{"formula": "triclinic Pd3 S8", "sg": "P-1, triclinic", "xc": "DFT-r2SCAN", "modulus of elasticity in shear [GPa]": 22, "elastic modulus (E) [GPa]": 57}
{"formula": "CsBa20O20", "sg": "Cmmm", "xc": "r2SCAN+rVV10", "modulus of elasticity in shear [GPa]": 21, "elastic modulus (E) [GPa]": 54}
{"formula": "LaGaSe2", "sg": "Cm", "xc": "r2SCAN+rVV10", "modulus of elasticity in shear [GPa]": 39.1, "elastic modulus (E) [GPa]": 97.1, "Poisson's ratio σ": 0.24, "volumetric mass density [g cm⁻³]": 6.16, "bulk modulus (K) [GPa]": 62.0, "elastic anisotropy index Aᵁ": 0.24}
{"formula": "tetragonal Nb3 Te2", "sg": "I4/mmm, tetragonal", "xc": "DFT-r2SCAN", "modulus of elasticity in shear [GPa]": 25, "elastic modulus (E) [GPa]": 65}